DFT results

cubic SrTiO3 (space group Pm-3m), partner: Mg(0001), face: (1 0 0) by r²SCAN+rVV10 -> r2SCAN+rVV10 work of adhesion W_ad with Mg(0001) 1.18 J m⁻², r2SCAN+rVV10 wetting ratio with Mg(0001) 0.833